Calculated properties

Task: estimate the MACE-MPA-0 (machine-learned potential) result for Al2SiO5 (space group Cmcm).
Answer: unit cell volume 303.5 Å³ and number of atoms in the cell 32

Q: What does r2SCAN give for Zn2Ga3Ge5 (space group C2)?
A: The unit cell volume (160 atoms) is 3309 Å³.

Task: estimate the r²SCAN+rVV10 result for rhombohedral NiF3 (space group R-3c).
Answer: cell volume (hexagonal axes, 24 atoms) 248.5 Å³

Task: estimate the r²SCAN+D3(BJ)-ATM result for Hf3Ge3N8 (space group Imm2).
Answer: unit cell volume 333.3 Å³ and number of formula units Z 2

Q: What does LDA give for LaAu5 (space group P6/mmm)?
A: The unit cell volume (Z = 1) is 119.5 Å³.

Q: What does SevenNet-l3i5 (machine-learned potential) give for MoTeBr (space group F-43m)?
A: The volume of the conventional unit cell is 1252 Å³, the number of atoms in the cell is 48 and the volume per atom is 26.08 Å³.

Q: What does EAM (force field) give for PtAu (space group P4/nmm)?
A: The cell volume is 68.20 Å³ and the number of formula units Z is 2.

Q: What does SOGGA give for Ir6Ge2Si (space group P-6)?
A: The volume of the unit cell (9 atoms) is 128.8 Å³.

Q: What does GFN1-xTB (tight binding) give for rock-salt PbSe (space group Fm-3m)?
A: The volume of the conventional unit cell is 208.0 Å³ and the number of atoms in the cell is 8.

Task: estimate the PBEsol result for Ru4Ge3C (space group R3).
Answer: unit cell volume (hexagonal axes, Z = 3) 320.7 Å³

Task: estimate the r2SCAN result for IrMoO5 (space group Pmma).
Answer: volume of the conventional unit cell (Z = 2) 159.6 Å³

Q: What does r²SCAN+rVV10 give for NiTiTe3 (space group P63mc)?
A: The volume of the unit cell (Z = 2) is 234.5 Å³.

Q: What does r²SCAN+rVV10 give for GaSn2Bi (space group I-42d)?
A: The unit-cell volume (Z = 4) is 534.1 Å³ and the volume per atom is 33.38 Å³.

Q: What does PET-OMat-S (machine-learned potential) give for Sc4AgZn (space group P4/mmm)?
A: The conventional cell volume is 129.3 Å³, the number of formula units Z is 1 and the volume per atom is 21.55 Å³.

Q: What does optB86b-vdW give for AlB2-type TaB2?
A: The unit-cell volume is 27.51 Å³ and the number of formula units Z is 1.

Q: What does r2SCAN give for BAl2PAs2 (space group Immm)?
A: The cell volume V is 190.6 Å³ and the number of atoms in the cell is 12.

Task: estimate the PBEsol result for Mg2AgInTe4 (space group I-42m).
Answer: unit cell volume 530.9 Å³ and number of formula units Z 2

Task: estimate the vdW-DF-cx result for Zr6CuBi2 (space group P-62m).
Answer: unit cell volume (Z = 1) 198.4 Å³

Q: What does r2SCAN give for BaPd3Hg2 (space group P6/mmm)?
A: The volume of the unit cell (6 atoms) is 130.9 Å³ and the volume per atom is 21.82 Å³.

Q: What does r2SCAN give for CaNiAs (space group P-6m2)?
A: The unit cell volume (3 atoms) is 57.93 Å³.

Task: estimate the r2SCAN result for V3Cr (space group Immm).
Answer: cell volume (8 atoms) 101.6 Å³

Q: What does r²SCAN+rVV10 give for RbGeI3 (space group Pnma)?
A: The cell volume is 760.0 Å³ and the number of formula units Z is 4.

Q: What does PBE give for CdHgTe2 (space group Pmn21)?
A: The volume of the conventional unit cell is 292.4 Å³ and the number of formula units Z is 2.

Q: What does r²SCAN+rVV10 give for Na12Bi4O11 (space group Cm)?
A: The cell volume (54 atoms) is 869.9 Å³.

Q: What does TM give for Mg6TiO8 (space group Fm-3m)?
A: The volume of the unit cell is 598.2 Å³ and the number of formula units Z is 4.

Task: estimate the r2SCAN result for Li2IrPd (space group R-3m).
Answer: unit cell volume (hexagonal axes) 160.4 Å³ and number of formula units Z 3

Task: estimate the r2SCAN result for Ac3AlSe6 (space group Cmc21).
Answer: volume of the unit cell (Z = 4) 1290 Å³

Task: estimate the r2SCAN result for Rh2Sb (space group Pnma).
Answer: unit cell volume (12 atoms) 193.0 Å³ and volume per atom 16.08 Å³

Q: What does PBEsol give for PtNi2CuTi4 (space group P4mm)?
A: The unit cell volume (Z = 1) is 109.8 Å³.

Task: estimate the r2SCAN result for BeGeN2 (space group Pna21).
Answer: unit cell volume 147.8 Å³, number of formula units Z 4 and volume per atom 9.240 Å³

Q: What does MACE-MPA-0 (machine-learned potential) give for LiCN (space group Pmmn) (remark: doubtful: it relaxed to a cell whose proportions differ from the given one's by over 8%)?
A: The unit cell volume is 67.83 Å³ and the number of formula units Z is 2.

Q: What does PET-MAD-S 1.6+D3(BJ) (machine-learned potential) give for MoS2 (space group Cm)?
A: The conventional cell volume is 106.9 Å³, the number of formula units Z is 2 and the volume per atom is 17.82 Å³.